Simulation summary

r²SCAN+rVV10 run on C26H38N4NiO4 in P-1, #2 finished: hole mass (at 6° from a) = 4.3 m_e, hole mass (at 14° from b) = 28 m_e
r²SCAN+rVV10 run on Cs2SnBr2F4 in I4/mmm, #139 finished: hole mass (in the ab plane) = 2.2 m_e, hole mass (along c) = 1.9 m_e
r²SCAN+rVV10 run on CsRbSiSeS2 in C2/m, #12 finished: hole mass (along b) = 1.0 m_e, hole mass (at 18° from [101]) = 2.1 m_e, hole mass (at 4° from [10−1]) = 4.2 m_e
r²SCAN+rVV10 run on CsKSn2Sb2 in P3m1 finished: hole mass (in the ab plane) = 0.83 m_e, hole mass (along c) = 0.14 m_e
r²SCAN+rVV10 run on C4H2N2O4 in P212121 finished: hole mass (along c) = 3.4 m_e, hole mass (along a) = 5.8 m_e, hole mass (along b) = 8.1 m_e
r²SCAN+rVV10 run on PuF4 (plutonium tetrafluoride) in Fmmm, #69 finished: hole mass (along b) = 3.0 m_e, hole mass (along c) = 39 m_e
r2SCAN run on LaYGa2O6 in Pmc2_1, #26 finished: hole mass (along a) = 2.5 m_e, hole mass (along b) = 3.9 m_e, hole mass (along c) = 3.9 m_e
r2SCAN run on K5ScO4 in Pmmn, #59 finished: hole mass (along a) = 5.5 m_e, hole mass (along c) = 6.4 m_e, hole mass (along b) = 13 m_e
r2SCAN run on Ba3CaSn2O6 in P-3m1 finished: hole mass (in the ab plane) = 0.71 m_e, hole mass (along c) = 2.0 m_e
r²SCAN+U run on SrNi(SeO4)2 in R-3, #148 finished: hole mass (in the ab plane) = 3.1 m_e, hole mass (along c) = 16 m_e
r²SCAN+rVV10 run on PtO2N2 in R-3m finished: hole mass (in the ab plane) = 2.8 m_e
r²SCAN+rVV10 run on MgGa2Br8 in C2/m finished: hole mass (along b) = 1.1 m_e, hole mass (at 21° from [101]) = 5.1 m_e, hole mass (at 18° from [10−1]) = 7.8 m_e